Within r2SCAN meta-GGA, ZnPd8Sb2 in Immm is found to have an unscreened intraband plasma energy of 4.39 eV, a minimum unscreened ħω_p over polarizations of 4.09 eV, a plasmonic quality factor −ε1/ε2 at 633 nm of 0.45, a solar absorptance αs (opaque) of 36 %, a daylight transmission at 10 nm thickness of 26 % and a bandwidth of hyperbolic dispersion of 0.00 eV. Rh3W2B5 in Imm2 was studied in r2SCAN meta-GGA, where its unscreened intraband plasma energy equals 3.96 eV, its minimum unscreened ħω_p over polarizations equals 3.56 eV, its solar absorptance αs (opaque) equals 41 %, its daylight transmission at 10 nm thickness equals 18 %, its bandwidth of hyperbolic dispersion equals 0.00 eV and its mean interband ε″ (800–2500 nm) equals 41. CuPd8Te2 in Immm was studied in r2SCAN meta-GGA, where its unscreened intraband plasma energy equals 3.74 eV, its minimum unscreened ħω_p over polarizations equals 3.21 eV, its plasmonic quality factor −ε1/ε2 at 633 nm equals 0.44, its solar absorptance αs (opaque) equals 35 %, its daylight transmission at 10 nm thickness equals 25 % and its bandwidth of hyperbolic dispersion equals 0.00 eV. Within r2SCAN meta-GGA, Y8SiSe3S4 in R-3m is found to have an unscreened intraband plasma energy of 3.80 eV, a minimum unscreened ħω_p over polarizations of 3.60 eV, a first (lowest) plasmon energy of 17.20 eV, a plasmonic quality factor −ε1/ε2 at 633 nm of 0.37, a solar absorptance αs (opaque) of 45 % and a daylight transmission at 10 nm thickness of 63 %. Within r2SCAN meta-GGA, PtRh6Ba3B2 in R-3m is found to have an unscreened intraband plasma energy of 3.21 eV, a minimum unscreened ħω_p over polarizations of 3.03 eV, a first (lowest) plasmon energy of 11.20 eV, a plasmonic quality factor −ε1/ε2 at 633 nm of 0.11, a solar absorptance αs (opaque) of 43 % and a daylight transmission at 10 nm thickness of 33 %. Sn4Ir2La3 in C2/m was studied in r2SCAN meta-GGA, where its unscreened intraband plasma energy equals 2.58 eV, its minimum unscreened ħω_p over polarizations equals 1.86 eV, its first (lowest) plasmon energy equals 13.50 eV, its solar absorptance αs (opaque) equals 50 %, its daylight transmission at 10 nm thickness equals 28 % and its bandwidth of hyperbolic dispersion equals 0.00 eV. Rh2LiSi2 in P4/mbm was studied in r2SCAN meta-GGA, where its unscreened intraband plasma energy equals 4.30 eV, its minimum unscreened ħω_p over polarizations equals 4.23 eV, its first (lowest) plasmon energy equals 20.81 eV, its solar absorptance αs (opaque) equals 48 %, its daylight transmission at 10 nm thickness equals 33 % and its bandwidth of hyperbolic dispersion equals 0.00 eV. AgCa2Ge in Fm-3m was studied in r2SCAN meta-GGA, where its unscreened intraband plasma energy equals 4.17 eV, its first (lowest) plasmon energy equals 11.77 eV, its onset of interband transitions equals 0.45 eV, its plasmonic quality factor −ε1/ε2 at 633 nm equals 0.03, its solar absorptance αs (opaque) equals 46 % and its daylight transmission at 10 nm thickness equals 27 %. Within r2SCAN meta-GGA, Pd2BaGe2 in Cmcm is found to have an unscreened intraband plasma energy of 3.19 eV, a minimum unscreened ħω_p over polarizations of 2.82 eV, a first (lowest) plasmon energy of 11.97 eV, a plasmonic quality factor −ε1/ε2 at 633 nm of 0.28, a solar absorptance αs (opaque) of 51 % and a daylight transmission at 10 nm thickness of 37 %. Ga3Cu4Y2Si in P-4m2 was studied in r2SCAN meta-GGA, where its unscreened intraband plasma energy equals 5.62 eV, its minimum unscreened ħω_p over polarizations equals 4.96 eV, its first (lowest) plasmon energy equals 14.41 eV, its plasmonic quality factor −ε1/ε2 at 633 nm equals 0.44, its solar absorptance αs (opaque) equals 37 % and its daylight transmission at 10 nm thickness equals 31 %. VTaGe in P-62m was studied in r2SCAN meta-GGA, where its unscreened intraband plasma energy equals 1.78 eV, its minimum unscreened ħω_p over polarizations equals 1.72 eV, its first (lowest) plasmon energy equals 20.53 eV, its solar absorptance αs (opaque) equals 44 %, its daylight transmission at 10 nm thickness equals 15 % and its bandwidth of hyperbolic dispersion equals 0.00 eV. Within r2SCAN meta-GGA, Bi4Ni3 in C2/m is found to have an unscreened intraband plasma energy of 5.10 eV, a minimum unscreened ħω_p over polarizations of 3.92 eV, a first (lowest) plasmon energy of 16.03 eV, a plasmonic quality factor −ε1/ε2 at 633 nm of 0.46, a solar absorptance αs (opaque) of 32 % and a daylight transmission at 10 nm thickness of 23 %. Within r2SCAN meta-GGA, PdRh6Hf5 in Immm is found to have an unscreened intraband plasma energy of 3.52 eV, a minimum unscreened ħω_p over polarizations of 2.91 eV, a first (lowest) plasmon energy of 11.58 eV, a solar absorptance αs (opaque) of 47 %, a daylight transmission at 10 nm thickness of 29 % and a bandwidth of hyperbolic dispersion of 0.00 eV. Within r2SCAN meta-GGA, Ga6RhMg2 in P-3m1 is found to have an unscreened intraband plasma energy of 5.31 eV, a minimum unscreened ħω_p over polarizations of 4.87 eV, a first (lowest) plasmon energy of 14.62 eV, a plasmonic quality factor −ε1/ε2 at 633 nm of 0.29, a solar absorptance αs (opaque) of 32 % and a daylight transmission at 10 nm thickness of 16 %. CuSrAs2 in P4/nmm was studied in r2SCAN meta-GGA, where its unscreened intraband plasma energy equals 4.84 eV, its minimum unscreened ħω_p over polarizations equals 0.98 eV, its first (lowest) plasmon energy equals 14.70 eV, its plasmonic quality factor −ε1/ε2 at 633 nm equals 1.6 and its solar absorptance αs (opaque) equals 41 %. Pd2Sr2Sb3 in Cmcm was studied in r²SCAN+rVV10, where its unscreened intraband plasma energy equals 2.77 eV, its minimum unscreened ħω_p over polarizations equals 1.79 eV, its first (lowest) plasmon energy equals 12.78 eV, its plasmonic quality factor −ε1/ε2 at 633 nm equals 0.20, its solar absorptance αs (opaque) equals 49 % and its daylight transmission at 10 nm thickness equals 39 %. Within r2SCAN meta-GGA, Zn6RhNi5 in Cmmm is found to have an unscreened intraband plasma energy of 5.02 eV, a minimum unscreened ħω_p over polarizations of 4.91 eV, a first (lowest) plasmon energy of 14.00 eV, a plasmonic quality factor −ε1/ε2 at 633 nm of 0.39, a solar absorptance αs (opaque) of 38 % and a daylight transmission at 10 nm thickness of 30 %. Within r2SCAN meta-GGA, Al3Ga4AuLa2 in P-4m2 is found to have an unscreened intraband plasma energy of 3.26 eV, a minimum unscreened ħω_p over polarizations of 1.87 eV, a first (lowest) plasmon energy of 13.44 eV, a plasmonic quality factor −ε1/ε2 at 633 nm of 0.09, a solar absorptance αs (opaque) of 37 % and a daylight transmission at 10 nm thickness of 16 %. Within r2SCAN meta-GGA, ScPd2Cd in Fm-3m is found to have an unscreened intraband plasma energy of 6.54 eV, a first (lowest) plasmon energy of 10.72 eV, a plasmonic quality factor −ε1/ε2 at 633 nm of 0.08, a solar absorptance αs (opaque) of 36 %, a daylight transmission at 10 nm thickness of 47 % and a mean interband ε″ (800–2500 nm) of 12. SnInPt4La2 in P-3m1 was studied in r2SCAN meta-GGA, where its unscreened intraband plasma energy equals 4.74 eV, its minimum unscreened ħω_p over polarizations equals 3.79 eV, its first (lowest) plasmon energy equals 12.39 eV, its plasmonic quality factor −ε1/ε2 at 633 nm equals 0.42, its solar absorptance αs (opaque) equals 40 % and its daylight transmission at 10 nm thickness equals 43 %. Within r2SCAN meta-GGA, Zr3Mn2Al in P4/mmm is found to have an unscreened intraband plasma energy of 2.60 eV, a minimum unscreened ħω_p over polarizations of 2.01 eV, a first (lowest) plasmon energy of 15.59 eV, a plasmonic quality factor −ε1/ε2 at 633 nm of 0.21, a solar absorptance αs (opaque) of 40 % and a daylight transmission at 10 nm thickness of 22 %. Within r2SCAN meta-GGA, TaPt5Cu2 in I4/mmm is found to have an unscreened intraband plasma energy of 3.45 eV, a minimum unscreened ħω_p over polarizations of 3.39 eV, a first (lowest) plasmon energy of 21.69 eV, a solar absorptance αs (opaque) of 39 %, a daylight transmission at 10 nm thickness of 15 % and a bandwidth of hyperbolic dispersion of 0.00 eV. Within r2SCAN meta-GGA, La2Pt6AlB in I4mm is found to have an unscreened intraband plasma energy of 3.48 eV, a first (lowest) plasmon energy of 12.28 eV, a plasmonic quality factor −ε1/ε2 at 633 nm of 0.21, a solar absorptance αs (opaque) of 41 %, a daylight transmission at 10 nm thickness of 21 % and a bandwidth of hyperbolic dispersion of 0.00 eV. Within r2SCAN meta-GGA, Ga3Ir2RhMg3 in P-62m is found to have an unscreened intraband plasma energy of 5.57 eV, a minimum unscreened ħω_p over polarizations of 3.76 eV, a first (lowest) plasmon energy of 17.18 eV, a plasmonic quality factor −ε1/ε2 at 633 nm of 0.38, a solar absorptance αs (opaque) of 38 % and a daylight transmission at 10 nm thickness of 31 %. ZrErSb in I4/mmm was studied in r2SCAN meta-GGA, where its unscreened intraband plasma energy equals 3.42 eV, its minimum unscreened ħω_p over polarizations equals 2.72 eV, its first (lowest) plasmon energy equals 16.31 eV, its solar absorptance αs (opaque) equals 50 %, its daylight transmission at 10 nm thickness equals 33 % and its bandwidth of hyperbolic dispersion equals 0.00 eV. Y2In3Si2 in C2/m was studied in r2SCAN meta-GGA, where its unscreened intraband plasma energy equals 4.30 eV, its minimum unscreened ħω_p over polarizations equals 3.81 eV, its first (lowest) plasmon energy equals 13.41 eV, its plasmonic quality factor −ε1/ε2 at 633 nm equals 0.08, its solar absorptance αs (opaque) equals 37 % and its daylight transmission at 10 nm thickness equals 16 %. MnLaGe3 in P63/mmc was studied in r2SCAN meta-GGA, where its unscreened intraband plasma energy equals 3.63 eV, its minimum unscreened ħω_p over polarizations equals 3.10 eV, its first (lowest) plasmon energy equals 15.70 eV, its solar absorptance αs (opaque) equals 42 %, its daylight transmission at 10 nm thickness equals 21 % and its bandwidth of hyperbolic dispersion equals 0.00 eV. Within r2SCAN meta-GGA, GaSrSi in P-6m2 is found to have an unscreened intraband plasma energy of 4.11 eV, a minimum unscreened ħω_p over polarizations of 3.02 eV, a first (lowest) plasmon energy of 12.80 eV, an onset of interband transitions of 0.75 eV, a solar absorptance αs (opaque) of 57 % and a daylight transmission at 10 nm thickness of 37 %. Zn5Ti2Si in Pbam was studied in r2SCAN meta-GGA, where its unscreened intraband plasma energy equals 3.76 eV, its minimum unscreened ħω_p over polarizations equals 3.36 eV, its first (lowest) plasmon energy equals 15.54 eV, its solar absorptance αs (opaque) equals 46 %, its daylight transmission at 10 nm thickness equals 24 % and its bandwidth of hyperbolic dispersion equals 0.00 eV. Pt6TaY in P4/mmm was studied in r2SCAN meta-GGA, where its unscreened intraband plasma energy equals 1.93 eV, its minimum unscreened ħω_p over polarizations equals 1.87 eV, its first (lowest) plasmon energy equals 13.18 eV, its solar absorptance αs (opaque) equals 43 %, its daylight transmission at 10 nm thickness equals 10 % and its bandwidth of hyperbolic dispersion equals 0.00 eV. AgRh2S4 in Fd-3m was studied in r2SCAN meta-GGA, where its unscreened intraband plasma energy equals 1.90 eV, its first (lowest) plasmon energy equals 20.12 eV, its solar absorptance αs (opaque) equals 62 %, its daylight transmission at 10 nm thickness equals 35 % and its mean interband ε″ (800–2500 nm) equals 7.1. Within r2SCAN meta-GGA, WVTa2 in Fm-3m is found to have an unscreened intraband plasma energy of 4.99 eV, a first (lowest) plasmon energy of 15.02 eV, a solar absorptance αs (opaque) of 39 %, a daylight transmission at 10 nm thickness of 25 % and a mean interband ε″ (800–2500 nm) of 46.